InVO4 (Cmcm, orthorhombic) by PBEsol => unit-cell volume 325.7 Å³, number of atoms in the cell 24
SiO2 (Pna21) by BKS (force field) (remark: doubtful) => unit cell volume 178.6 Å³, number of atoms in the cell 12
BaYCu2Pb2 (P-3m1) by PET-OMat-S (machine-learned potential) => unit cell volume (Z = 1) 161.0 Å³
CdI2 (R-3m) by LDA => unit cell volume (hexagonal axes) 310.2 Å³, number of formula units Z 3
ZnP2S3 (P-1) by r2SCAN+rVV10 => volume of the unit cell (Z = 8) 980.6 Å³
C28H16N2 (C2/c, monoclinic) by vdW-DF2 => unit cell volume 1929 Å³, number of formula units Z 4
Pt2PdAu3 (P-3m1, trigonal) by PBEsol => cell volume 190.2 Å³, number of atoms in the cell 12, volume per atom 15.85 Å³
ScTe3 (Cmcm, orthorhombic) by r2SCAN+D4 => cell volume 450.2 Å³, number of formula units Z 4
CuCd2InSe4 (I-42m) by r2SCAN => conventional cell volume (16 atoms) 426.1 Å³
K2BaF4 (I41/amd) by r2SCAN => cell volume V 539.0 Å³, number of formula units Z 4
SiCH2Br2 (Ima2, orthorhombic) by r2SCAN+rVV10 => cell volume (Z = 4) 448.8 Å³, volume per atom 18.70 Å³
CuAu-ordered Ga0.5Al0.5As by GFN1-xTB (tight binding) => volume of the conventional unit cell 91.24 Å³, number of atoms in the cell 4
RhIrB (Pnma) by r2SCAN => unit-cell volume 141.0 Å³, number of formula units Z 4
SnSi3CGe3 (Pmm2) by HSE06 => volume of the conventional unit cell 157.5 Å³, number of atoms in the cell 8, volume per atom 19.68 Å³
Au2CuPS4 (I-4) by r2SCAN+D3(BJ) => volume of the unit cell (16 atoms) 307.3 Å³
FeNiBe2 (I4/mmm, tetragonal) by r2SCAN => unit-cell volume (8 atoms) 73.68 Å³